First-principles data

orthorhombic GaScRbF$_{7}$ (Imma); PBEsol; conventional cell volume (40 atoms): 534.8 Å³; volume per atom: 13.37 Å³
rhombohedral CuLaO$_{3}$ (R$\bar{3}$c); HSE06; conventional cell volume (hexagonal axes, 30 atoms): 342.5 Å³; volume per atom: 11.42 Å³
hexagonal CrTlO$_{3}$ (P6$_{3}$22); r2SCAN+U; conventional cell volume (Z = 2): 125.1 Å³
rhombohedral CoAgS$_{2}$ (R3m); r2SCAN+rVV10; conventional cell volume (hexagonal axes): 193.8 Å³; number of formula units Z: 3
tetragonal HgCuAgGeSe$_{4}$ (I$\bar{4}$); BEEF-vdW; conventional cell volume: 424.8 Å³; number of formula units Z: 2
NaCuCoTeSe (P3m1); PET-OMat-S (machine-learned potential); conventional cell volume (Z = 3): 324.7 Å³
tetragonal AgNdAs$_{2}$ (P4/nmm); r2SCAN; conventional cell volume (Z = 2): 173.8 Å³
rhombohedral CuBS$_{2}$ (R3m); r2SCAN; conventional cell volume (hexagonal axes): 159.5 Å³; number of atoms in the cell: 12